Computed values

crystal & symmetry & case & functional & absorption coefficient α at λ = 213 nm from the HSE06 band structure [per μm] & electronic dielectric constant ε_∞ (HSE06, IPA) \\
\hline
Si2BP & #122 & wavelength: 213 & HSE06 with independent particles & 210.09 & 9.15 \\